DFT results

crystal  symmetry  method  result
Sc4NbRu5 intermetallic  P4/mmm  DFT (r2SCAN)  absorptive part of the interband relative permittivity at 3 eV 18; absorptive part of the interband relative permittivity at 5 eV 14
Mg3PCl3  Pm-3m  DFT (r2SCAN)  theoretical density 2.481 g/cm^3; ⟨dNN⟩ 2.601 Å; a-axis length 5.201 Å; mean Mg-site bond distance (CN = 6) 2.601 Å